Calculated properties

When CoNi5S8 (space group F-43m) is calculated with r2SCAN, the cell volume V is 818.3 Å³ and the number of formula units Z is 4. When layered perovskite Rb2MnF4 is calculated with LDA, the volume of the unit cell (Z = 2) is 229.8 Å³. We ran r2SCAN on AcThRh2 (space group Pmmn) and found that its unit cell volume (Z = 2) is 196.7 Å³. When Pd5Cu (space group P-62m) is calculated with PBEsol, the volume of the conventional unit cell is 84.92 Å³ and the number of formula units Z is 1. We ran PBEsol on fcc Cu and found that its conventional cell volume is 45.44 Å³ and its number of atoms in the cell is 4. We ran r2SCAN+rVV10 on CrHfTe4 (space group P2/m) and found that its conventional cell volume is 170.8 Å³, its number of atoms in the cell is 6 and its volume per atom is 28.47 Å³. We ran PBE on RuCoInAl (space group P4mm) and found that its unit-cell volume (4 atoms) is 57.61 Å³. We ran optPBE-vdW on B2Al4Sb3As3 (space group P3m1) and found that its volume of the conventional unit cell (Z = 1) is 278.9 Å³ and its volume per atom is 23.24 Å³. We ran r2SCAN+rVV10 on RbNa2P (space group Pmmn) and found that its cell volume is 234.6 Å³ and its number of atoms in the cell is 8. When In2PAs (space group P3m1) is calculated with GFN1-xTB (tight binding), the volume of the unit cell is 218.1 Å³ and the number of atoms in the cell is 8. When BaCaAg2AsP (space group C2/m) is calculated with PET-MAD-S 1.6 (machine-learned potential), the unit cell volume is 579.0 Å³, the number of atoms in the cell is 24 and the volume per atom is 24.13 Å³. When MgCuN (space group F-43m) is calculated with PBEsol, the volume of the unit cell is 131.5 Å³ and the number of atoms in the cell is 12.